Calculated properties

GaTh4Se3 [Pm-3m] | r²SCAN+rVV10 | unscreened free-carrier plasma energy ħω_p: 4.00 eV | ħω of the lowest plasmon: 13.73 eV | Q_LSP (−ε′/ε″) at 633 nm: 0.25 | total solar absorptance of an opaque surface: 43 % | visible transmittance T_vis at a film thickness of 10 nm: 41 % | interband ε_2 averaged over 800–2500 nm: 32
Rh6Pt [C2/m, monoclinic] | DFT (r2SCAN) | unscreened free-carrier plasma energy ħω_p: 8.53 eV | minimum Drude plasma frequency over polarization directions: 8.28 eV | ħω of the lowest plasmon: 8.96 eV | Q_LSP (−ε′/ε″) at 633 nm: 1.2 | total solar absorptance of an opaque surface: 16 % | visible transmittance T_vis at a film thickness of 10 nm: 11 %
CaPd2Al3 [P6/mmm, hexagonal] | DFT (r2SCAN) | unscreened free-carrier plasma energy ħω_p: 5.62 eV | minimum Drude plasma frequency over polarization directions: 5.43 eV | ħω of the lowest plasmon: 14.69 eV | Q_LSP (−ε′/ε″) at 633 nm: 0.80 | total solar absorptance of an opaque surface: 32 % | visible transmittance T_vis at a film thickness of 10 nm: 43 %
Cu5Si2S7 [Cc, monoclinic] | DFT (r2SCAN) | unscreened free-carrier plasma energy ħω_p: 1.30 eV | minimum Drude plasma frequency over polarization directions: 1.06 eV | total solar absorptance of an opaque surface: 78 % | visible transmittance T_vis at a film thickness of 10 nm: 85 % | interband ε_2 averaged over 800–2500 nm: 3.0
MgAg2Ga5 [Pbam, orthorhombic] | DFT (r2SCAN) | unscreened free-carrier plasma energy ħω_p: 7.16 eV | minimum Drude plasma frequency over polarization directions: 6.49 eV | ħω of the lowest plasmon: 12.99 eV | Q_LSP (−ε′/ε″) at 633 nm: 1.1 | total solar absorptance of an opaque surface: 18 % | visible transmittance T_vis at a film thickness of 10 nm: 13 %
Zr2VPtN [P4/mmm, tetragonal] | DFT (r2SCAN) | unscreened free-carrier plasma energy ħω_p: 3.00 eV | minimum Drude plasma frequency over polarization directions: 1.13 eV | ħω of the lowest plasmon: 13.11 eV | total solar absorptance of an opaque surface: 47 % | visible transmittance T_vis at a film thickness of 10 nm: 21 % | width of the photon-energy range with hyperbolic dispersion: 0.00 eV
Sr2Au7In2 [C2/m, monoclinic] | DFT (r2SCAN) | unscreened free-carrier plasma energy ħω_p: 5.06 eV | minimum Drude plasma frequency over polarization directions: 4.07 eV | ħω of the lowest plasmon: 8.44 eV | Q_LSP (−ε′/ε″) at 633 nm: 0.98 | total solar absorptance of an opaque surface: 29 % | visible transmittance T_vis at a film thickness of 10 nm: 36 %
Ca2Ir3Ge5 [Ibam, orthorhombic] | DFT (r2SCAN) | unscreened free-carrier plasma energy ħω_p: 2.73 eV | minimum Drude plasma frequency over polarization directions: 2.60 eV | ħω of the lowest plasmon: 16.91 eV | total solar absorptance of an opaque surface: 50 % | visible transmittance T_vis at a film thickness of 10 nm: 32 % | width of the photon-energy range with hyperbolic dispersion: 0.00 eV
CaPt5P2 [Immm] | DFT (r2SCAN) | unscreened free-carrier plasma energy ħω_p: 2.99 eV | minimum Drude plasma frequency over polarization directions: 2.72 eV | ħω of the lowest plasmon: 16.00 eV | total solar absorptance of an opaque surface: 47 % | visible transmittance T_vis at a film thickness of 10 nm: 30 % | width of the photon-energy range with hyperbolic dispersion: 0.00 eV
Rh4PdZn5 [P4/mmm] | DFT (r2SCAN) | unscreened free-carrier plasma energy ħω_p: 6.17 eV | minimum Drude plasma frequency over polarization directions: 5.37 eV | ħω of the lowest plasmon: 19.13 eV | Q_LSP (−ε′/ε″) at 633 nm: 0.09 | total solar absorptance of an opaque surface: 37 % | visible transmittance T_vis at a film thickness of 10 nm: 29 %
YPdZnSi2 [I-4m2, tetragonal] | DFT (r2SCAN) | unscreened free-carrier plasma energy ħω_p: 4.49 eV | minimum Drude plasma frequency over polarization directions: 4.15 eV | ħω of the lowest plasmon: 16.18 eV | interband absorption onset energy: 0.57 eV | total solar absorptance of an opaque surface: 47 % | visible transmittance T_vis at a film thickness of 10 nm: 29 %
Ba2PdAuSb2 [P-6m2, hexagonal] | r²SCAN+rVV10 | unscreened free-carrier plasma energy ħω_p: 3.21 eV | minimum Drude plasma frequency over polarization directions: 0.21 eV | ħω of the lowest plasmon: 11.13 eV | interband absorption onset energy: 0.40 eV | total solar absorptance of an opaque surface: 58 % | visible transmittance T_vis at a film thickness of 10 nm: 43 %
PdAu2Bi2Sb2 [C2/m, monoclinic] | r²SCAN+rVV10 | unscreened free-carrier plasma energy ħω_p: 5.40 eV | minimum Drude plasma frequency over polarization directions: 4.90 eV | ħω of the lowest plasmon: 14.40 eV | Q_LSP (−ε′/ε″) at 633 nm: 0.43 | total solar absorptance of an opaque surface: 31 % | visible transmittance T_vis at a film thickness of 10 nm: 19 %
TlCuAsSe3 [P21/m] | r²SCAN+rVV10 | unscreened free-carrier plasma energy ħω_p: 2.07 eV | minimum Drude plasma frequency over polarization directions: 1.01 eV | ħω of the lowest plasmon: 15.65 eV | total solar absorptance of an opaque surface: 58 % | visible transmittance T_vis at a film thickness of 10 nm: 24 % | width of the photon-energy range with hyperbolic dispersion: 0.00 eV
Nb12InGa3 [Pmmm, orthorhombic] | DFT (r2SCAN) | unscreened free-carrier plasma energy ħω_p: 3.25 eV | minimum Drude plasma frequency over polarization directions: 3.18 eV | ħω of the lowest plasmon: 19.30 eV | Q_LSP (−ε′/ε″) at 633 nm: 0.05 | total solar absorptance of an opaque surface: 37 % | visible transmittance T_vis at a film thickness of 10 nm: 18 %
ScNi2As2 [P4/nmm] | DFT (r2SCAN) | unscreened free-carrier plasma energy ħω_p: 3.05 eV | minimum Drude plasma frequency over polarization directions: 2.31 eV | ħω of the lowest plasmon: 18.92 eV | Q_LSP (−ε′/ε″) at 633 nm: 0.21 | total solar absorptance of an opaque surface: 44 % | visible transmittance T_vis at a film thickness of 10 nm: 27 %